At the BEEF-vdW level, YMn₂Hg (R3m, #160) (remark: doubtful) shows a unit-cell volume (hexagonal axes) of 247.2 Å³ and a number of atoms in the cell of 12.

At the r²SCAN level, Li2ScO2F (Pmmn) shows a unit-cell volume (Z = 2) of 114.7 Å³ and a volume per atom of 9.560 Å³.

At the MACE-MPA-0 (machine-learned potential) level, Cu$_{2}$NiSiO$_{4}$ (P2/m, no. 10) shows a unit-cell volume (Z = 1) of 84.24 Å³.

At the rev-vdW-DF2 level, the titanium selenide TiSe$_{5}$ (Cmcm, no. 63) shows a unit-cell volume (24 atoms) of 581.8 Å³.

At the LDA level, Mg₃TlN (Pm-3m, #221) shows a unit-cell volume (Z = 1) of 79.88 Å³.

According to LDA, Cd2ZnF6 (P-3m1) has a unit-cell volume of 104.8 Å³, a number of atoms in the cell of 9 and a volume per atom of 11.64 Å³.

At the PET-OMAD-S (machine-learned potential) level, the copper vanadium nitride CuVN$_{2}$ (R-3m, no. 166) shows a unit-cell volume (hexagonal axes, Z = 3) of 106.5 Å³.

According to r²SCAN, the tin bismuth telluride Sn$_{4}$BiTe$_{5}$ (I4/m, no. 87) has a unit-cell volume (Z = 2) of 651.5 Å³.

At the GGA-PBEsol level, the bismuth ruthenium oxide BiRuO$_{3}$ (P4mm, no. 99) shows a unit-cell volume of 62.72 Å³ and a number of atoms in the cell of 5.

According to MACE-MPA-0 (machine-learned potential), HfPd$_{2}$In intermetallic (P4/mmm, no. 123) has a unit-cell volume of 74.19 Å³ and a number of formula units Z of 1.

According to PBEsol+D3, the calcium magnesium selenide CaMgSe$_{2}$ (P4/mmm, no. 123) has a unit-cell volume (Z = 1) of 90.42 Å³.

According to HSE, TaMoCo$_{8}$Al$_{2}$ intermetallic (P3m1, no. 156) (remark: doubtful) has a unit-cell volume of 156.2 Å³, a number of formula units Z of 1 and a volume per atom of 13.02 Å³.

At the r²SCAN level, the scandium tungsten nitride ScW$_{2}$N$_{5}$ (P-3, no. 147) shows a unit-cell volume (48 atoms) of 723.4 Å³.

According to GFN1-xTB (tight binding), the platinum sulfide PtS$_{2}$ (P-3m1, no. 164) has a unit-cell volume (Z = 1) of 48.41 Å³ and a volume per atom of 16.14 Å³.

At the r²SCAN level, FeCo$_{4}$ intermetallic (I4/m, no. 87) shows a unit-cell volume of 111.4 Å³ and a number of atoms in the cell of 10.

According to LDA, A-type Ce$_{2}$O$_{3}$ has a unit-cell volume (5 atoms) of 72.00 Å³.

At the GGA-PBEsol level, CaCu$_{2}$Zn$_{2}$ intermetallic (I4/mmm, no. 139) shows a unit-cell volume of 168.5 Å³ and a number of atoms in the cell of 10.

According to r2SCAN+U+rVV10, the strontium nickel oxide Sr$_{3}$Ni$_{2}$O$_{5}$ (Immm, no. 71) has a unit-cell volume (20 atoms) of 268.0 Å³ and a volume per atom of 13.40 Å³.

According to r2SCAN+U+rVV10, the bismuth vanadium oxide Bi$_{2}$VO$_{4}$ (P-1, no. 2) has a unit-cell volume (Z = 10) of 1138 Å³ and a volume per atom of 16.25 Å³.

According to SOGGA, Pb$_{4}$SnSe$_{3}$TeS (Pm, no. 6) has a unit-cell volume of 561.0 Å³ and a number of formula units Z of 2.

At the GGA-PBEsol level, In$_{8}$Al intermetallic (I4/mmm, no. 139) shows a unit-cell volume (18 atoms) of 443.5 Å³.

At the MACE-MPA-0+D3(BJ) (machine-learned potential) level, GeTiO$_{4}$ (Cmmm, no. 65) shows a unit-cell volume (12 atoms) of 120.2 Å³ and a volume per atom of 10.02 Å³.

According to r²SCAN, V$_{4}$Mn intermetallic (I4/m, no. 87) has a unit-cell volume of 126.1 Å³, a number of atoms in the cell of 10 and a volume per atom of 12.61 Å³.

According to r²SCAN, Rh$_{2}$Cd$_{3}$ intermetallic (P-3m1, no. 164) has a unit-cell volume (5 atoms) of 94.62 Å³.